HISS+SOC predicts that tetragonal LaRhP (space group I41md, #109) has a cell volume V of 242.6 Å³ and a number of atoms in the cell of 12. r2SCAN+rVV10 predicts that trigonal Ti9Cd2Tl2Al2C5 (space group P3m1, #156) has a unit cell volume (20 atoms) of 295.8 Å³. rev-vdW-DF2 predicts that trigonal MoTeSe (space group P321, #150) has a cell volume V of 1867 Å³ and a number of atoms in the cell of 78. PBE gives Al4P3Sb (space group Pmm2) a unit cell volume of 183.1 Å³ and a number of formula units Z of 1.